According to HSE06, Bi2Sc4AsTe in Cmmm, #65 has an enthalpy of formation of -1.16 eV/atom. According to r2SCAN, Be5Sc2C4 in P63/mmc, #194 has an enthalpy of formation of -0.44 eV/atom.